Simulation summary

monoclinic BiClI<sub>2</sub> [C2/m, monoclinic] by r²SCAN+rVV10 shifted to the HSE06 gap => long-wavelength limit of the optical refractive index n<sub>∞</sub> 2.39, high-frequency dielectric constant 5.71, real refractive index (589 nm) 2.59, optical anisotropy Δn in the long-wavelength limit 0.256, birefringence Δn at 589 nm 0.363, Abbe value 8.7
orthorhombic potassium monoferrite [Pbca, orthorhombic] by r²SCAN+D4 => calculated smallest direct band-gap energy E<sub>g</sub>,dir 2.76 eV
BaAg2S2 [P-3m1] by r²SCAN with spin–orbit coupling => thermoelectric power of the undoped crystal at 900 K -490 μV/K
BiCu2AlSe4 [I-42m], electrons by HSE06 with spin–orbit coupling => peak relaxation-time-normalized power factor at 300 K 4.3 ×10¹⁰ W/(m K² s), peak relaxation-time-normalized power factor at 600 K 11 ×10¹⁰ W/(m K² s), peak relaxation-time-normalized power factor at 900 K 22 ×10¹⁰ W/(m K² s)
zinc-blende MgSe [F-43m], gap: HSE06, wavelength: 193, period: 100, width: 30, height: 150 by PBEsol with the gap of HSE06, with independent particles => film RI at 193 nm 2.94, k<sub>film</sub>(193 nm) 2.00
monoclinic NbPd<sub>8</sub>Ti<sub>2</sub> [C2/m, monoclinic] by r²SCAN => Ti 3d projected DOS at the Fermi level (states/eV per Ti atom) 0.83, Nb 4d projected DOS at the Fermi level (states/eV per Nb atom) 0.77, Pd 4d projected DOS at the Fermi level (states/eV per Pd atom) 0.19
rhombohedral CaPdPt<sub>2</sub> [R-3m, rhombohedral] by r²SCAN => real part of the dielectric function at 633 nm -10, imaginary dielectric function ε<sub>2</sub>(633 nm) 23
rhombohedral Ga<sub>2</sub>Mg<sub>4</sub>Zn [R-3m, rhombohedral] by r²SCAN => d<sub>NN</sub>(Mg–Ga) 2.78 Å, d<sub>NN</sub>(Mg–Zn) 2.84 Å
ZnBeTe2 [I-42d], As on Te's site by the study of a defect (r²SCAN, against HSE06's band edges) => ΔE<sub>f</sub> of the defect at midgap under optimal growth conditions for its formation -0.15 eV
triclinic CrN<sub>3</sub>Sr<sub>2</sub> [P-1, triclinic] by r²SCAN with spin–orbit coupling (remark: The undoped crystal's own electrons and holes change the coefficient by 10 μV/K or more up to 10¹⁸ per cm³ at 600 K and up to 10¹⁹ at 900 K, and the second set's often at heavier doping and lower temperature too. Those values, of which some even have their sign reversed, hang on the gap, and on giving electrons and holes the same relaxation time. r2SCAN usually makes a gap too narrow. HSE06 gives these bands a gap of 1.94 eV) => thermopower of the undoped material at 600 K assuming DOS-proportional scattering -749 μV/K, thermopower of the undoped material at 900 K assuming DOS-proportional scattering -522 μV/K
monoclinic La<sub>4</sub>Mg<sub>3</sub>O<sub>9</sub> [Cc, monoclinic] by a fit to the RPA's screening (on r²SCAN's bands) => reciprocal screening length 1.38 Å⁻¹
orthorhombic tin(II) tungstate [Pnna, orthorhombic], mobile holes (h⁺) by r²SCAN with spin–orbit coupling (remark: The undoped crystal's own electrons and holes change the coefficient by 10 μV/K or more up to 10¹⁸ per cm³ at 900 K, and the second set's often at heavier doping and lower temperature too. Those values hang on the gap, and on giving electrons and holes the same relaxation time. r2SCAN usually makes a gap too narrow. HSE06 gives these bands a gap of 2.05 eV) => Seebeck coefficient (1e+18 cm⁻³ doping, 600 K) 778 μV/K, Seebeck coefficient (1e+19 cm⁻³ doping, 600 K) 580 μV/K, Seebeck coefficient (1e+20 cm⁻³ doping, 600 K) 382 μV/K, Seebeck coefficient (1e+21 cm⁻³ doping, 600 K) 186 μV/K
rhombohedral barium bismuth oxide by MACE-MPA-0 (machine-learned potential) => enthalpy of formation -2.0 eV per atom
orthorhombic Bi<sub>2</sub>NpO<sub>6</sub> [Pnnm, orthorhombic] by r²SCAN => electron effective mass along a 3.8 m_e, effective electron mass in the c direction 7.6 m_e, b-axis electron effective mass 21 m_e
orthorhombic BaSn<sub>3</sub>Sr [Cmcm, orthorhombic] by r²SCAN => reflectance trough wavelength 570 nm, minimum reflectance of the dip 39 %
rhombohedral Al<sub>4</sub>LaNiPt<sub>2</sub> [R-3m, rhombohedral] by r²SCAN => absorption cross section per particle volume (C<sub>abs</sub>/V) for a small sphere immersed in water, 400 to 700 nm 22 μm²/μm³, absorption cross section per particle volume (C<sub>abs</sub>/V) for a small sphere immersed in water, 700 to 1350 nm 6.5 μm²/μm³
trigonal La<sub>7</sub>O<sub>48</sub>RuSb<sub>8</sub>Ti<sub>8</sub> [P312, trigonal], (0001) face by r²SCAN => γ<sub>surf</sub> 1.2 J/m2
alpha-MgCl2 [R-3m], sheet, 2 layers by HSE06+D3 => mean nearest-neighbor separation 2.500 Å, separation of the outermost nuclei along the surface normal 8.753 Å, average interlayer spacing 6.027 Å
orthorhombic Bi<sub>2</sub>Se<sub>2</sub>Te [Immm, orthorhombic] by GGA-PBEsol => enthalpy of formation -0.2 eV per atom; vs observed: Bi2Se2Te (R-3m): formation enthalpy -128 kJ/mol
orthorhombic IrNiZr<sub>2</sub> [Pmn2<sub>1</sub>, orthorhombic] by r²SCAN => ρλ figure of merit along the worst transport axis 16.1 ×10⁻¹⁶ Ω m²
monoclinic Cd<sub>2</sub>SeTe<sub>3</sub>Zn<sub>2</sub> [C2, monoclinic] by HSE06 with spin–orbit coupling => thermoelectric power of the undoped crystal at 900 K -565 μV/K
NpO2F2 [R-3m], +2% uniaxial strain along [11-20] by rVV10+SOC => maximum local spin moment 0.847 μB, magnitude of the largest atomic orbital magnetic moment 0.588 μB
monoclinic AlAs<sub>2</sub>In<sub>3</sub>Sb<sub>2</sub> [C2, monoclinic], at 2 gigapascals by SevenNet-l3i5 (machine-learned potential) => lowest zone-center optical phonon frequency (negative if imaginary) 43.83 cm-1
trigonal MoSSe<sub>3</sub>Ta [P3m1, trigonal] by rVV10 => bulk modulus B<sub>0</sub> 50 GPa
tetragonal Bi<sub>2</sub>HfNi<sub>4</sub>Sb<sub>2</sub>Zr<sub>2</sub> [I-42m, tetragonal] by r²SCAN => m<sub>e</sub>* 0.81 m_e
tetragonal CaSiZn [I4<sub>1</sub>md, tetragonal] by r²SCAN => atomic volume 21 Å³/atom
LaMnCoP2 [I-4m2] by r²SCAN => plasma frequency ω<sub>p</sub> 1.85 eV, v<sub>F</sub>,rms 2.05 ×10⁵ m/s, product of resistivity and mean free path 32.8 ×10⁻¹⁶ Ω m², lowest Drude plasma frequency 1.60 eV, maximum plasma frequency 2.28 eV, best-axis ρλ 22.9 ×10⁻¹⁶ Ω m²
SrDyAl3O7 [Cmm2] by r²SCAN => m<sub>e</sub>* 0.46 m_e
monoclinic barium tellurite [P2<sub>1</sub>, monoclinic] by r²SCAN with spin–orbit coupling => SOC-induced valence-band spin splitting 3 meV, spin splitting of the conduction band 21 meV, spin-splitting parameter α of the conduction band 0.23 eV Å
orthorhombic Pb<sub>2</sub>Rh<sub>6</sub>SnTi<sub>3</sub> [Immm, orthorhombic] by HSE => calculated energy band gap 0.0 eV
tetragonal Co<sub>3</sub>Fe<sub>8</sub>O<sub>16</sub>Zn [P-4m2, tetragonal] by r²SCAN+U, with HSE06's ε∞ => highest zone-centre vibrational frequency including the LO shift 661 cm-1, Δn(0) 0.0023
rhombohedral AlMn<sub>4</sub>Si<sub>3</sub> [R3, rhombohedral], (10-11) face by r²SCAN => γ<sub>surf</sub> 1.8 J/m2